## Fe2Pd2Au [C2/m, No. 12]
r²SCAN results
principal EFG component Vzz at the Fe site: -4.48 ×10²¹ V/m²
iron electric field gradient (EFG) asymmetry parameter: 0.32
principal EFG component Vzz at the Pd site: -1.70 ×10²¹ V/m²
magnitude of CQ(Pd): 27.2 MHz
maximum palladium nuclear quadrupole resonance (NQR) frequency: 8.10 MHz

## V2CoRh [P4/mmm, No. 123]
r²SCAN results
principal EFG component Vzz at the V site: 1.16 ×10²¹ V/m²
vanadium electric field gradient (EFG) asymmetry parameter: 0.04
magnitude of CQ(V): 1.46 MHz
maximum vanadium nuclear quadrupole resonance (NQR) frequency: 0.312 MHz
principal EFG component Vzz at the Co site: 2.14 ×10²¹ V/m²
cobalt electric field gradient (EFG) asymmetry parameter: 0.00

## Cs4OCl2 [C2/m, No. 12]
r2SCAN+rVV10 results
principal EFG component Vzz at the O site: -0.38 ×10²¹ V/m²
oxygen electric field gradient (EFG) asymmetry parameter: 0.96
magnitude of CQ(O): 0.238 MHz
maximum oxygen nuclear quadrupole resonance (NQR) frequency: 0.063 MHz
principal EFG component Vzz at the Cl site: 1.35 ×10²¹ V/m²
chlorine electric field gradient (EFG) asymmetry parameter: 0.13

## GaUI6 [C2/m, No. 12]
r2SCAN+rVV10 results
principal EFG component Vzz at the Ga site: 2.98 ×10²¹ V/m²
gallium electric field gradient (EFG) asymmetry parameter: 0.18
magnitude of CQ(Ga): 12.3 MHz
maximum gallium nuclear quadrupole resonance (NQR) frequency: 6.19 MHz

## VRh3 [Pmmn, No. 59]
r²SCAN results
principal EFG component Vzz at the V site: 1.22 ×10²¹ V/m²
vanadium electric field gradient (EFG) asymmetry parameter: 0.35
magnitude of CQ(V): 1.54 MHz
maximum vanadium nuclear quadrupole resonance (NQR) frequency: 0.325 MHz

## LuUCu4Si4 [P4/mmm]
r²SCAN results
principal EFG component Vzz at the Lu site: 0.42 ×10²¹ V/m²
lutetium electric field gradient (EFG) asymmetry parameter: 0.00
magnitude of CQ(Lu): 35.2 MHz
maximum lutetium nuclear quadrupole resonance (NQR) frequency: 7.55 MHz
principal EFG component Vzz at the Cu site: -1.37 ×10²¹ V/m²
copper electric field gradient (EFG) asymmetry parameter: 0.78

## Ca2AcNbO6 [Pc, No. 7]
r²SCAN results
principal EFG component Vzz at the Ac site: -27.0 ×10²¹ V/m²
actinium electric field gradient (EFG) asymmetry parameter: 0.22
principal EFG component Vzz at the Nb site: -2.25 ×10²¹ V/m²
niobium electric field gradient (EFG) asymmetry parameter: 0.95
magnitude of CQ(Nb): 17.4 MHz
maximum niobium nuclear quadrupole resonance (NQR) frequency: 2.68 MHz

## Na2CaTiO4 [I-42m, No. 121]
r²SCAN results
principal EFG component Vzz at the Na site: -0.83 ×10²¹ V/m²
sodium electric field gradient (EFG) asymmetry parameter: 0.00
magnitude of CQ(Na): 2.08 MHz
maximum sodium nuclear quadrupole resonance (NQR) frequency: 1.04 MHz
principal EFG component Vzz at the Ca site: 4.92 ×10²¹ V/m²
calcium electric field gradient (EFG) asymmetry parameter: 0.00

## Ti3NbRu4 [Pmmm]
r²SCAN results
principal EFG component Vzz at the Nb site: -1.20 ×10²¹ V/m²
niobium electric field gradient (EFG) asymmetry parameter: 0.44
magnitude of CQ(Nb): 9.32 MHz
maximum niobium nuclear quadrupole resonance (NQR) frequency: 1.53 MHz

## Ba4As2S [Fd-3m]
r2SCAN+rVV10 results
principal EFG component Vzz at the Ba site: -9.27 ×10²¹ V/m²
barium electric field gradient (EFG) asymmetry parameter: 0.00
magnitude of CQ(Ba): 52.9 MHz
maximum barium nuclear quadrupole resonance (NQR) frequency: 26.5 MHz
principal EFG component Vzz at the As site: -6.00 ×10²¹ V/m²
arsenic electric field gradient (EFG) asymmetry parameter: 0.00

## C9H20Br5N [I-4, No. 82]
r2SCAN+rVV10 results
principal EFG component Vzz at the N site: -0.049 ×10²¹ V/m²
nitrogen electric field gradient (EFG) asymmetry parameter: 0.00
magnitude of CQ(N): 0.024 MHz
maximum nitrogen nuclear quadrupole resonance (NQR) frequency: 0.018 MHz

## Sc13Ag2 [P-1]
r²SCAN results
principal EFG component Vzz at the Ag site: 3.65 ×10²¹ V/m²
silver electric field gradient (EFG) asymmetry parameter: 0.42